Q: What does r²SCAN give for Ba8AuZn2 (space group C2/m) (remark: elastically unstable)?
A: The density ρ is 4.20 g/cm3.